DFT results

Within r2SCAN meta-GGA, orthorhombic Ag7SeS2F2 [Imm2] is found to have a nearest-neighbour Ag–F distance of 2.34 angstrom, a nearest-neighbour Ag–S distance of 2.44 angstrom and a nearest-neighbour Ag–Se distance of 2.52 angstrom.

hexagonal zirconium monotelluride [P-6m2] was studied in r2SCAN+rVV10, where its ρ equals 7.57 g/cm³, its decomposition energy ΔEd (compound minus competing phases) equals -52 meV/atom, its E_coh equals 5.32 eV per atom and its N(EF) equals 0.12 per eV per atom.

Within r2SCAN with hybrid band edges, amorphous La0.6Zr0.4O1.46N0.16 in contact with gallium nitride (remark: a learned potential made the glass; this method failed a lab check: barrier for electrons) is found to have an Ec(La0.6Zr0.4O1.46N0.16) - Ec(GaN) of 1.576 eV.

Within r2SCAN+rVV10, platinum(111) on LaNi2(111) is found to have a minimum atom–atom distance between film and substrate of 2.48 angstrom and a work function difference (Pt minus LaNi2) of 2.37 eV.

tetragonal La2Cu4AlGe3 [P-4m2] was studied in r2SCAN meta-GGA, where its principal component of the electric field gradient at the lanthanum site equals 6.33 ×10²¹ V/m², its ηQ(La) equals 0.80, its magnitude of the La quadrupole coupling constant equals 31.5 MHz, its highest La NQR frequency equals 6.29 MHz, its principal component of the electric field gradient at the aluminum site equals -3.10 ×10²¹ V/m² and its ηQ(Al) equals 0.00.

Within G₀W₀@r2SCAN (with r2SCAN's spin-orbit coupling added), tetragonal Ba2SrIn2O6 [I4/mmm] is found to have a calculated min. direct gap (G0W0, incl. SOC) of 3.31 eV and a calculated direct QP gap minus fundamental QP gap (G_0W_0, SOC included) of 0.70 eV.

rhombohedral LiCa3RuO6 [R-3c] was studied in r2SCAN meta-GGA, where its rigidity modulus equals 64 GPa and its Young's modulus E equals 161 GPa.

Within r2SCAN+rVV10 shifted to the HSE06 gap, orthorhombic CsGdCdSe3 [Cmcm] is found to have a static refractive index n(0) of 2.31, an optical dielectric constant of 5.34, an optical constant n at 589 nm of 2.45, a zero-frequency electronic birefringence Δn(0) of 0.120, a refractive-index anisotropy at 589 nm of 0.157 and a constringence of 12.